Simulation summary

CoGaIrNb in I-4m2, #119
functional: r2SCAN
states at the Fermi level per eV per atom of its element (Nb 4d): 0.31
states at the Fermi level per eV per atom of its element (Co 3d): 0.42
states at the Fermi level per eV per atom of its element (Ir 5d): 0.12
states at the Fermi level per eV per atom of its element (Ga 4s): 0.004
states at the Fermi level per eV per atom of its element (Ga 4p): 0.084

Au6Cu5Hf in Immm, #71
functional: r2SCAN
states at the Fermi level per eV per atom of its element (Hf 5d): 0.74
states at the Fermi level per eV per atom of its element (Cu 3d): 0.087
states at the Fermi level per eV per atom of its element (Au 5d): 0.075

BiScS2 in R-3m
functional: r2SCAN
states at the Fermi level per eV per atom of its element (Bi 6s): 0.020
states at the Fermi level per eV per atom of its element (Bi 6p): 0.46
states at the Fermi level per eV per atom of its element (Sc 3d): 0.024
states at the Fermi level per eV per atom of its element (S 3p): 0.016

CuPd3Y4 in Pmm2, #25
functional: r2SCAN
states at the Fermi level per eV per atom of its element (Y 4d): 0.84
states at the Fermi level per eV per atom of its element (Pd 4d): 0.10
states at the Fermi level per eV per atom of its element (Cu 3d): 0.062

La6Ru2N in P21/c
functional: r2SCAN
states at the Fermi level per eV per atom of its element (La 5d): 0.74
states at the Fermi level per eV per atom of its element (La 4f): 0.069
states at the Fermi level per eV per atom of its element (Ru 4d): 0.39
states at the Fermi level per eV per atom of its element (N 2p): 0.092

AlAsHf4N2 in P-6m2, #187
functional: r2SCAN
states at the Fermi level per eV per atom of its element (Hf 5d): 0.45
states at the Fermi level per eV per atom of its element (Al 3p): 0.23
states at the Fermi level per eV per atom of its element (As 4s): 0.013
states at the Fermi level per eV per atom of its element (As 4p): 0.071
states at the Fermi level per eV per atom of its element (N 2p): 0.059

AgCa2Si3 in Fddd, #70
functional: r2SCAN
states at the Fermi level per eV per atom of its element (Ca 3d): 0.19
states at the Fermi level per eV per atom of its element (Ag 4d): 0.020
states at the Fermi level per eV per atom of its element (Si 3p): 0.16

La2Se3Y in Fddd, #70
functional: r2SCAN+rVV10
states at the Fermi level per eV per atom of its element (La 5d): 0.87
states at the Fermi level per eV per atom of its element (La 4f): 0.22
states at the Fermi level per eV per atom of its element (Y 4d): 0.74
states at the Fermi level per eV per atom of its element (Se 4p): 0.070

Mg2SrY in P4/mmm, #123
functional: r2SCAN
states at the Fermi level per eV per atom of its element (Sr 4d): 0.96
states at the Fermi level per eV per atom of its element (Y 4d): 1.20

NbSe3 (niobium triselenide) in P2_1/m, #11
functional: r2SCAN+rVV10
states at the Fermi level per eV per atom of its element (Nb 4d): 0.21
states at the Fermi level per eV per atom of its element (Se 4p): 0.15

ordered Hf0.25Ti0.75Sb0.5As0.5 in P3m1, #156
functional: r2SCAN
states at the Fermi level per eV per atom of its element (Hf 5d): 0.44
states at the Fermi level per eV per atom of its element (Ti 3d): 0.77
states at the Fermi level per eV per atom of its element (Sb 5s): 0.005
states at the Fermi level per eV per atom of its element (Sb 5p): 0.043
states at the Fermi level per eV per atom of its element (As 4s): 0.001
states at the Fermi level per eV per atom of its element (As 4p): 0.025

CuNi15Sb4 in P4/mmm, #123
functional: r2SCAN
states at the Fermi level per eV per atom of its element (Ni 3d): 0.56
states at the Fermi level per eV per atom of its element (Cu 3d): 0.13
states at the Fermi level per eV per atom of its element (Sb 5s): 0.017
states at the Fermi level per eV per atom of its element (Sb 5p): 0.31

AlCr3Pd12 in P4/mmm, #123
functional: r2SCAN
states at the Fermi level per eV per atom of its element (Cr 3d): 1.60
states at the Fermi level per eV per atom of its element (Pd 4d): 1.02
states at the Fermi level per eV per atom of its element (Al 3p): 0.18

AgPd9Zn2 in P4/mmm, #123
functional: r2SCAN
states at the Fermi level per eV per atom of its element (Pd 4d): 1.10
states at the Fermi level per eV per atom of its element (Ag 4d): 0.064
states at the Fermi level per eV per atom of its element (Zn 3d): 0.008

Cu2NiGaS4 in I-42m
functional: r2SCAN
states at the Fermi level per eV per atom of its element (Cu 3d): 0.36
states at the Fermi level per eV per atom of its element (Ni 3d): 0.72
states at the Fermi level per eV per atom of its element (Ga 4s): 0.009
states at the Fermi level per eV per atom of its element (Ga 4p): 0.036
states at the Fermi level per eV per atom of its element (S 3p): 0.33

InTi3Zn in C2/m, #12
functional: r2SCAN
states at the Fermi level per eV per atom of its element (Ti 3d): 0.89
states at the Fermi level per eV per atom of its element (Zn 3d): 0.010
states at the Fermi level per eV per atom of its element (In 5s): 0.009
states at the Fermi level per eV per atom of its element (In 5p): 0.14